Computed values

Within r2SCAN+U, BaLaMn2O6 (Fm-3m) is found to have a cell volume (Z = 4) of 478.4 Å³ and a volume per atom of 11.96 Å³. Within r2SCAN+U, tetragonal CuMnFeO4 (P4122, No. 91) is found to have a cell volume (Z = 4) of 292.6 Å³ and a volume per atom of 10.45 Å³. Within MACE-MPA-0 (machine-learned potential), hexagonal CoAg3 (P-6m2, No. 187) is found to have a cell volume (Z = 1) of 65.58 Å³. Within PBE, ScAlGaN3 (C2/c) is found to have a cell volume (Z = 4) of 239.5 Å³ and a volume per atom of 9.980 Å³. Ba24Sn7O36(CO4) (I-4m2) was studied in HSE06, where its cell volume equals 2616 Å³ and its number of atoms in the cell equals 144. Within r2SCAN, wolframite-type MgWO4 is found to have a cell volume (Z = 2) of 131.6 Å³. Within r2SCAN, rhombohedral In3Bi3Se7S (R3m, No. 160) is found to have a cell volume (hexagonal axes, Z = 3) of 1265 Å³ and a volume per atom of 30.11 Å³. Within PBE, monoclinic Na2Zn3(SeO3)4 (C2/c, No. 15) is found to have a cell volume (84 atoms) of 1288 Å³ and a volume per atom of 15.33 Å³. monoclinic HgZnSeS (Cc, No. 9) was studied in r2SCAN, where its cell volume equals 385.8 Å³ and its number of formula units Z equals 4. Within MACE-MPA-0 (machine-learned potential), cubic GaNbO4 (F-43m, No. 216) is found to have a cell volume (24 atoms) of 624.7 Å³. tetragonal TaNbRu4Ni2 (I4/mmm, No. 139) was studied in HISS, where its cell volume equals 214.0 Å³ and its number of formula units Z equals 2. hexagonal CeHS (P63/mmc, No. 194) was studied in r2SCAN, where its cell volume (Z = 2) equals 104.3 Å³ and its volume per atom equals 17.38 Å³.